DFT results

[RPA+ on HSE06's orbitals] CdTe, interstitial B diffusion, zinc-blende, q = +3 (remark: this method missed its lab check): migration energy for three-dimensional diffusion = 1.09 eV